DFT results

r2SCAN+rVV10 predicts that CdBaS2 [No. 62] has a unit-cell volume (16 atoms) of 421.4 Å³ and a volume per atom of 26.34 Å³.
r2SCAN+U gives W8Nb8GaInCs6O48 [No. 1] a unit-cell volume of 1137 Å³ and a number of formula units Z of 1.
DFT-PBE gives RhHfGe [No. 189] a unit-cell volume (Z = 3) of 150.2 Å³ and a volume per atom of 16.68 Å³.
r2SCAN+rVV10 gives SnCu2PS4F [No. 14] a unit-cell volume of 1357 Å³ and a number of atoms in the cell of 72.
DFT-PBEsol gives Cu3Sc [No. 194] a unit-cell volume (Z = 2) of 111.0 Å³.
PBE+D3 gives K3Ta2AsS11 [Cc] a unit-cell volume of 1627 Å³ and a number of atoms in the cell of 68.
rVV10 gives PbSnSe2 [Amm2] a unit-cell volume (8 atoms) of 231.9 Å³.
r2SCAN+D3(BJ)-ATM gives double perovskite NbAlSr2O6 a unit-cell volume (40 atoms) of 469.3 Å³.
DFT-r2SCAN gives Hf6VZn5 [Cmmm] a unit-cell volume of 428.4 Å³ and a number of atoms in the cell of 24.
MACE-MPA-0 (machine-learned potential) gives KRuS3 [R-3m] a unit-cell volume (hexagonal axes) of 720.1 Å³ and a number of atoms in the cell of 30.
DFT-r2SCAN predicts that WMo4 [C2/m] has a unit-cell volume of 157.0 Å³ and a number of formula units Z of 2.
DFT-r2SCAN gives Pd3Pr2Ge5 [No. 72] a unit-cell volume of 769.6 Å³ and a number of formula units Z of 4.